Simulation summary

## AlSbO$_{4}$ (aluminum antimonate) (space group I4$_{1}$md)
r²SCAN results
orientationally averaged coefficient of linear thermal expansion α$_{L}$ at 300 K from fully quasiharmonic r²SCAN calculations: 4.7 10⁻⁶/K
r²SCAN fraction of the positive part of CTE(300 K) compensated by modes with γ$_{i}$ < 0: 1 %
κ$_{lat}$/α$_{linear}$ (r2SCAN, 300 K): 6.18 MW/m

## La$_{0.5}$Y$_{0.5}$Ga$_{0.75}$Lu$_{0.25}$O$_{3}$/BiScO$_{3}$ interface, coherently strained to (001)-oriented La$_{0.5}$Y$_{0.5}$Ga$_{0.75}$Lu$_{0.25}$O$_{3}$
a dielectric-dependent hybrid+SOC results
remark: this method failed a lab check: barrier for electrons
conduction band lineup (BiScO$_{3}$ measured from La$_{0.5}$Y$_{0.5}$Ga$_{0.75}$Lu$_{0.25}$O$_{3}$): -1.491 eV

## SrV$_{2}$MoO$_{8}$ (space group C2/m), -2.25% equibiaxial strain in (010), other strain components zero
r²SCAN results
magnetization M: 0.17 Bohr magnetons per atom

## K$_{5}$V$_{3}$O$_{10}$ (space group P4$_{1}$2$_{1}$2)
r²SCAN results
NN V–O separation: 1.65 Å
NN K–O separation: 2.63 Å

## ThNbC2 (space group Pnma), (101) surface
r2SCAN+rVV10 results
E$_{surf}$: 2.29 J m-2

## Na$_{2}$Al$_{2}$Se$_{3}$ (space group C2/m)
r2SCAN shifted to the HSE06 gap results
zero-frequency electronic refractive index: 2.28
high-frequency relative permittivity: 5.21
real part of the complex refractive index at 589 nm: 2.43
long-wavelength refractive-index anisotropy: 0.067
optical birefringence at 589 nm: 0.057
V$_{d}$: 11

## PaHf$_{2}$Se$_{6}$ (space group C2/m)
r2SCAN+rVV10 results
Pa 6d electron count per atom (filled states): 2.6
Pa 5f electron count per atom (filled states): 1.7
protactinium 5f band centre (filled states only, Fermi level at zero): -1.69 eV
Hf 5d electron count per atom (filled states): 2.6
Se 4p electron count per atom (filled states): 4.4
selenium 4p band centre (filled states only, Fermi level at zero): -3.49 eV

## Sr8Cu3In4N5 (space group Immm)
r²SCAN results
real dielectric function ε$_{1}$(633 nm): 9.9
ε$_{2}$ at 633 nm: 12

## C$_{7}$H$_{9}$AuCl$_{2}$N (space group C2/m)
r2SCAN+rVV10 results
electric field gradient (EFG) V$_{zz}$ at nitrogen nuclei: -2.45 ×10²¹ V/m²
absolute value of eQV_zz/h at the nitrogen nucleus: 1.21 MHz
highest zero-field quadrupole resonance frequency of the N nuclei: 1.13 MHz

## Ti$_{3}$RuO$_{8}$ (space group Immm), XPS Ru 3d signal, reference: ruthenium, in space group 194
r²SCAN results
binding energy E$_{B}$ (E$_{F}$ = 0): 280.69 eV
chemical shift of the core level: 0.69 eV
initial-state contribution to the core-level shift: 1.31 eV
final-state contribution to the core-level shift: -0.62 eV

## Fe$_{3}$Co$_{4}$Al (space group P4/mmm)
r2SCAN+SOC results
spin part of the magnetisation: 1.90 T

## Ba3Au2Zn2P4 (space group P-3m1), at 8 GPa
PET-OMat-S (machine-learned potential) results
atomic volume: 22.4 Å³/atom

## NaCoZrSe$_{3}$ (space group P2$_{1}$/m)
r²SCAN results
magnetization M: 0.00 Bohr magnetons per atom

## C$_{28}$H$_{30}$MnN$_{6}$O$_{8}$S$_{2}$ (space group P$\bar{1}$)
r2SCAN+rVV10 results
C 2p electron count per atom (filled states): 2.5
carbon 2p band centre (filled states only, valence band top at zero): -6.40 eV
O 2p electron count per atom (filled states): 4.5
oxygen 2p band centre (filled states only, valence band top at zero): -5.32 eV
S 3p electron count per atom (filled states): 4.4
sulfur 3p band centre (filled states only, valence band top at zero): -2.95 eV

## InSb(110) grown on MgO(100), coincidence cell 2
r2SCAN+rVV10 with HSE06 band edges results
valence band lineup (InSb measured from MgO): 2.14 eV
conduction band lineup (InSb measured from MgO): -4.46 eV

## NbCoGa (space group P$\bar{6}$2m)
r²SCAN results
remark: metallic, and in good metals electrons carry most of the heat
K/μ: 1.93
longitudinal speed of sound: 6.11 km/s
transverse elastic wave velocity v$_{t}$: 3.38 km/s
average elastic wave velocity v$_{m}$: 3.77 km/s
characteristic Debye temperature Θ: 464 K
glass limit of κ$_{lat}$: 1.2 W/(m K)

## RbSeS$_{4}$ (space group P$\bar{1}$)
r2SCAN+rVV10 results
Rb 4p electron count per atom (filled states): 6.0
rubidium 4p band centre (filled states only, valence band top at zero): -11.08 eV
Se 4p electron count per atom (filled states): 3.9
selenium 4p band centre (filled states only, valence band top at zero): -4.04 eV
S 3p electron count per atom (filled states): 4.3
sulfur 3p band centre (filled states only, valence band top at zero): -3.75 eV

## NaBiZnCl$_{6}$ (space group P$\bar{3}$1c)
r2SCAN+rVV10 results
average Bader volume per Na atom: 9.4 Å^3
average Bader volume per Bi atom: 20.3 Å^3
average Bader volume per Zn atom: 10.3 Å^3
average Bader volume per Cl atom: 31.0 Å^3

## TiGaSi (space group Cmcm)
HISS results
near-Fermi-level density of states (DOS, window half-width ≈ 0.2 eV): 0.303 states/eV per atom

## BaCaCdSe$_{3}$ (space group Cmcm)
r²SCAN results
r2SCAN gap without SOC: 2.37 eV

## Sr$_{2}$Rh$_{4}$InSn$_{3}$ (space group P$\bar{4}$m2)
r²SCAN results
unscreened Drude ħω_p: 3.78 eV
unscreened plasma energy (minimum over polarisation directions): 3.13 eV
lowest bulk plasmon energy: 12.27 eV
plasmonic FOM (−Re ε/Im ε) at 633 nm: 0.47
solar energy absorption of an opaque layer: 38 %
daylight transmittance of a 10 nm film: 34 %

## CaYFeNbO6 (space group P21)
HSE results
theoretical smallest direct band-gap energy E$_{g}$,dir: 2.64 eV
theoretical energy gap including spin-orbit interaction: 2.48 eV

## VCu$_{5}$ (space group Cmmm)
r²SCAN results
remark: not the ground state
lowest Γ-point phonon frequency excluding acoustic modes (imaginary reported as negative): 152.4 cm^-1

## YAlCO (space group P6$_{3}$mc)
DD-RSH-CAM with spin-orbit coupling results
theoretical smallest vertical gap relative to the band gap E$_{g}$, both from DD-RSH-CAM: 0.93 eV